First-principles data

Formula & Space group & Case & Theory & Remark & Result \\
\hline
Al3 Ca3 Cu1 Si2 & P$\bar{6}$2m & - & r2SCAN meta-GGA & - & atomic volume 20 Å³ per atom \\
Al3 F1 O4 & Cc & - & r2SCAN meta-GGA & - & E_above_hull 74 meV per atom; E$_{coh}$ per atom 6.21 eV per atom; theoretical density 3.81 g/cm3 \\
Al2 Sc1 Ti1 & P4/mmm & - & r2SCAN meta-GGA & - & free-carrier plasma energy without interband screening 4.37 eV; lowest unscreened intraband plasma energy over electric-field directions 4.14 eV; energy of the lowest-lying plasmon 15.46 eV; solar absorptance of an opaque sample 45 %; T$_{lum}$ (film thickness 10 nm) 26 %; spectral width of the hyperbolic regime 0.00 eV \\
Ni1 O8 Se2 Sr1 & R$\bar{3}$ & (0001)-oriented surface, terminated by a half layer of Sr over O, from the bulk band edges & HSE06 hybrid DFT & - & surface electron affinity χ 1.7 eV \\
Cs3 K1 O6 Rb2 & Imm2 & +1.2% biaxial strain in the (001) plane & HSE06 hybrid DFT & - & calculated lowest direct bandgap 3.158 eV; harmonic average of the effective mass of holes over crystal directions 2.287 m_e; total energy per atom referenced to zero strain 0.898 meV per atom; average in-plane normal stress (+ tensile, − compressive) 0.584 GPa \\
C$_4$H$_3$BrN$_2$O & P2$_1$/c & - & r²SCAN+rVV10 shifted to the HSE06 gap & - & direct absorption edge (α = 1 μm⁻¹) 3.43 eV; calculated absorption threshold measured from the band-gap energy 0.05 eV; direct absorption edge (α = 10 μm⁻¹) 3.51 eV; direct absorption coefficient at 589 nm 0.00 per μm; photovoltaic efficiency limit of a 0.5 μm film from direct optical transitions 1.6 % \\
K3 Pm1 Se6 Sm2 & C2/m & - & r²SCAN+rVV10 & - & energy separation between the two highest valence bands 0.00 eV \\
C2 Hf4 P1 S1 & P$\bar{6}$m2 & - & r2SCAN meta-GGA & - & average partial charge on hafnium by Bader partitioning 1.88 e; average partial charge on carbon by Bader partitioning -2.24 e; average partial charge on phosphorus by Bader partitioning -1.62 e; average partial charge on sulfur by Bader partitioning -1.43 e \\
Au1 P1 S4 & P$\bar{1}$ & Au$_\text{i}$ & r²SCAN+rVV10 with HSE06 band edges & further charges may be stable & number of unpaired electrons (q = +1) 0.00; number of unpaired electrons (q = 0) 1 \\
LiSrSbS3 & P21/c & - & r2SCAN meta-GGA & - & √⟨u²⟩ per Cartesian component for Li at 0 K 0.105 Å; √⟨u²⟩ per Cartesian component for Sr at 0 K 0.046 Å; √⟨u²⟩ per Cartesian component for Sb at 0 K 0.042 Å; √⟨u²⟩ per Cartesian component for S at 0 K 0.058 Å \\
Al2 Y2 Zn1 & P4/mbm & - & r2SCAN meta-GGA & - & interband ε$_2$ at 0.5 eV 65; interband ε$_2$ at 0.75 eV 34; interband ε$_2$ at 1 eV 33; interband ε$_2$ at 1.25 eV 35; interband ε$_2$ at 1.5 eV 31; interband ε$_2$ at 2 eV 20 \\
Ac1 Rb1 S4 V1 & P2$_1$/m & - & r²SCAN+rVV10 & - & effective mass of holes at 6° to the a-axis 2.1 m_e; hole effective mass along the b axis 18 m_e; hole effective mass m$_h$* at 6° from the (001) normal 22 m_e \\